Computed values

| compound | theory | result |
|---|---|---|
| Ra(111)/Bi$_2$Te$_2$Se(0001) interface | r²SCAN+rVV10 | minimum interfacial distance 3.42 Å |
| Tm$_2$O$_2$S(0001)/Si(100) interface, coincidence cell 2 | r²SCAN+rVV10 | minimum interfacial distance 1.80 Å; interface dipole potential -2.06 eV |